First-principles data

HPC-bismuth trioxide | r2SCAN | ΔE<sub>hull</sub> 52 meV/atom | cohesion energy 3.85 eV per atom | D<sub>calc</sub> 10.15 g/cm3 | SOC-corrected formation energy -1.054 eV per atom [observed: Bi2O3 (P21/c): formation enthalpy = -1.19 eV/atom; Bi2O3 (monoclinic, P21/c): cohesive energy = 3.573 eV per atom (0 K), density = 9200 kg/m³, or 9.2 g/cm³]
CsKSiTeS<sub>2</sub> (No. 12) | r2SCAN+rVV10 | ΔE<sub>hull</sub> 12 meV/atom | cohesion energy 3.68 eV per atom | D<sub>calc</sub> 3.27 g/cm3 | SOC-corrected formation energy -1.151 eV per atom
Ca5Sn2Sb6 (Pbam) | r2SCAN+rVV10 | ΔE<sub>hull</sub> 0.0 meV/atom | cohesion energy 3.53 eV per atom | D<sub>calc</sub> 4.90 g/cm3 | SOC-corrected formation energy -0.853 eV per atom
C<sub>18</sub>H<sub>14</sub>Cl<sub>4</sub>CuN<sub>4</sub>O<sub>10</sub> (No. 2) | r2SCAN+rVV10 | ΔE<sub>hull</sub> 272 meV/atom | cohesion energy 4.92 eV per atom | D<sub>calc</sub> 2.04 g/cm3
MgCdS<sub>2</sub> (No. 12) | r2SCAN | ΔE<sub>hull</sub> 61 meV/atom | cohesion energy 3.35 eV per atom | D<sub>calc</sub> 4.38 g/cm3
Na<sub>2</sub>MgSiO<sub>4</sub> (No. 33) | r2SCAN | ΔE<sub>hull</sub> 0.0 meV/atom | cohesion energy 5.15 eV per atom | D<sub>calc</sub> 2.67 g/cm3
Cu2ZnGeSe4 (I-4) | r2SCAN | ΔE<sub>hull</sub> 3 meV/atom | cohesion energy 3.35 eV per atom | D<sub>calc</sub> 5.54 g/cm3 [observed: Cu2ZnGeSe4 (tetragonal): density = 5.52 g/cm³ (calculated from X-ray cell)]
AcCm<sub>3</sub>(PO<sub>4</sub>)<sub>4</sub> (No. 8) | r2SCAN | ΔE<sub>hull</sub> 38 meV/atom | cohesion energy 6.24 eV per atom | D<sub>calc</sub> 6.95 g/cm3 | net magnetic moment 7 μB per formula unit | SOC-corrected formation energy -3.149 eV per atom
Er<sub>3</sub>B<sub>5</sub>O<sub>12</sub> (No. 53) | r2SCAN (remark: 4f levels left out) | ΔE<sub>hull</sub> 10 meV/atom | D<sub>calc</sub> 6.79 g/cm3
CsK<sub>3</sub>In<sub>2</sub>Cl<sub>6</sub> (No. 12) | r2SCAN+rVV10 | ΔE<sub>hull</sub> 78 meV/atom | cohesion energy 3.21 eV per atom | D<sub>calc</sub> 2.93 g/cm3
Ca<sub>2</sub>SiS<sub>4</sub> (calcium thiosilicate) (No. 4) | r2SCAN | ΔE<sub>hull</sub> 39 meV/atom | cohesion energy 4.68 eV per atom | D<sub>calc</sub> 2.50 g/cm3
Ca5Mg (C2/m) | r2SCAN | ΔE<sub>hull</sub> 29 meV/atom | cohesion energy 2.02 eV per atom | D<sub>calc</sub> 1.58 g/cm3
C<sub>7</sub>H<sub>7</sub>BrSe (No. 33) | r2SCAN+rVV10 | ΔE<sub>hull</sub> 165 meV/atom | cohesion energy 4.65 eV per atom | D<sub>calc</sub> 2.23 g/cm3
Tl<sub>3</sub>V<sub>2</sub>Cl<sub>7</sub> (No. 65) | r2SCAN+U+rVV10 | ΔE<sub>hull</sub> 32 meV/atom | D<sub>calc</sub> 5.36 g/cm3 | SOC-corrected formation energy -1.330 eV per atom
Pr<sub>2</sub>O<sub>2</sub>(CO<sub>3</sub>) (No. 63) | r2SCAN (remark: 4f levels left out) | ΔE<sub>hull</sub> 0.0 meV/atom | D<sub>calc</sub> 5.55 g/cm3
RbHgCdBr<sub>5</sub> (No. 15) | r2SCAN+rVV10 | ΔE<sub>hull</sub> 46 meV/atom | cohesion energy 2.36 eV per atom | D<sub>calc</sub> 4.93 g/cm3 | SOC-corrected formation energy -1.069 eV per atom
InAlN<sub>2</sub> (No. 26) | r2SCAN | ΔE<sub>hull</sub> 39 meV/atom | cohesion energy 4.72 eV per atom | D<sub>calc</sub> 5.52 g/cm3
FePO4 (P6422) | r2SCAN+U | ΔE<sub>hull</sub> 39 meV/atom | D<sub>calc</sub> 2.60 g/cm3 [observed: FePO4 (phase not stated): density = 3.04 g/cm³]
Li<sub>2</sub>FeGeO<sub>4</sub> (No. 31) | r2SCAN+U | ΔE<sub>hull</sub> 0.0 meV/atom | D<sub>calc</sub> 3.93 g/cm3
KCaLaCl6 (P-31c) | r2SCAN+rVV10 | ΔE<sub>hull</sub> 73 meV/atom | cohesion energy 4.36 eV per atom | D<sub>calc</sub> 2.49 g/cm3
La2FeGaO6 (P21/c) | r2SCAN+U | ΔE<sub>hull</sub> 11 meV/atom | D<sub>calc</sub> 6.88 g/cm3
KTlSrCl<sub>6</sub> (No. 163) | r2SCAN+rVV10 | ΔE<sub>hull</sub> 43 meV/atom | cohesion energy 3.34 eV per atom | D<sub>calc</sub> 3.20 g/cm3 | SOC-corrected formation energy -1.874 eV per atom
BaNiPdO<sub>4</sub> (No. 74) | r2SCAN+U | ΔE<sub>hull</sub> 206 meV/atom | D<sub>calc</sub> 6.29 g/cm3
Fe<sub>4</sub>OF<sub>7</sub> (No. 9) | r2SCAN+U | ΔE<sub>hull</sub> 38 meV/atom | D<sub>calc</sub> 4.32 g/cm3
C<sub>8</sub>H<sub>6</sub>FNO (No. 4) | r2SCAN+rVV10 | ΔE<sub>hull</sub> 248 meV/atom | cohesion energy 5.23 eV per atom | D<sub>calc</sub> 1.54 g/cm3
C<sub>13</sub>H<sub>15</sub>Cl<sub>2</sub>NO<sub>2</sub> (No. 2) | r2SCAN+rVV10 | ΔE<sub>hull</sub> 182 meV/atom | cohesion energy 4.75 eV per atom | D<sub>calc</sub> 1.46 g/cm3
BaSc<sub>2</sub>F<sub>8</sub> (No. 12) | r2SCAN | ΔE<sub>hull</sub> 16 meV/atom | cohesion energy 5.81 eV per atom | D<sub>calc</sub> 4.65 g/cm3
α-potassium erbium double tungstate | r2SCAN (remark: 4f levels left out) | ΔE<sub>hull</sub> 0.0 meV/atom | D<sub>calc</sub> 7.51 g/cm3 | SOC-corrected formation energy -2.773 eV per atom
CsSbO<sub>3</sub> (No. 148) | r2SCAN | ΔE<sub>hull</sub> 0.0 meV/atom | cohesion energy 4.06 eV per atom | D<sub>calc</sub> 5.02 g/cm3 | SOC-corrected formation energy -1.698 eV per atom
TlPbRhF<sub>6</sub> (No. 163) | r2SCAN | ΔE<sub>hull</sub> 59 meV/atom | cohesion energy 3.81 eV per atom | D<sub>calc</sub> 6.12 g/cm3 | SOC-corrected formation energy -2.010 eV per atom
SrPb<sub>3</sub>I<sub>2</sub>Br<sub>6</sub> (No. 12) | r2SCAN+rVV10 | ΔE<sub>hull</sub> 57 meV/atom | cohesion energy 3.18 eV per atom | D<sub>calc</sub> 5.18 g/cm3 | SOC-corrected formation energy -1.191 eV per atom
Gd<sub>2</sub>Sc<sub>2</sub>BI<sub>5</sub> (No. 12) | r2SCAN+rVV10 | ΔE<sub>hull</sub> 37 meV/atom | cohesion energy 4.29 eV per atom | D<sub>calc</sub> 5.62 g/cm3 | SOC-corrected formation energy -1.216 eV per atom